Computed values

With r2SCAN+D4, we obtain for SiTe (silicon monotelluride) (No. 160) a total magnetic moment per formula unit of 0.00 μB. With r2SCAN+rVV10, we obtain for Ho2O2Se (No. 164) (remark: 4f moments left out) a total magnetic moment per formula unit of 0.00 μB. With optPBE-vdW, we obtain for FeO2Cl (No. 12) a total magnetic moment per formula unit of 0.22 μB. Calculations on the Fe-Co-Pd compound Fe3Co2Pd (No. 123) with rMS-RPBEl (remark: another spin order may be lower) yield a total magnetic moment per formula unit of 12.91 μB. With r2SCAN, we obtain for ScTiBe2Ge2 (scandium titanium beryllium germanide) (No. 194) a total magnetic moment per formula unit of 0.00 μB. Calculations on HgSnSe (mercury tin selenide) (No. 11) with r2SCAN+rVV10 yield a total magnetic moment per formula unit of 0.00 μB. With r2SCAN+rVV10, we obtain for CsAsO2 (cesium metaarsenite) (No. 57) a total magnetic moment per formula unit of 0.00 μB. Calculations on SiNCl (No. 29) with PBE yield a total magnetic moment per formula unit of 0.00 μB. With r2SCAN0, we obtain for orthorhombic perovskite strontium zirconate (No. 62) a total magnetic moment per formula unit of 0.00 μB. Calculations on CsCuMgTe2 (P2/m) with r2SCAN+rVV10 yield a total magnetic moment per formula unit of 0.00 μB. With r2SCAN, we obtain for the Ti-Mn-Pd compound TiMnPd (No. 129) a total magnetic moment per formula unit of 0.00 μB. With r2SCAN, we obtain for Na4RuP4H2 (No. 128) (remark: the magnetic order is undecided) a total magnetic moment per formula unit of 1.40 μB. With PBE, we obtain for Gd3InN (Pm-3m) a total magnetic moment per formula unit of 21.40 μB. Calculations on Ca6Mn5TiO18 (calcium manganese titanium oxide) (No. 14) with r2SCAN+U (remark: the magnetic order is undecided) yield a total magnetic moment per formula unit of 0.00 μB. With PBEsol+SOC, we obtain for RhCo3Ni2Pt6 (I4/mmm) (remark: another spin order may be lower) a total magnetic moment per formula unit of 8.66 μB. Calculations on SrMnZnGe2 (strontium manganese zinc germanide) (No. 119) with r2SCAN yield a total magnetic moment per formula unit of 3.88 μB.